At the LDA level, LuTaC2 in R-3m shows a formation enthalpy of -0.68 eV/atom.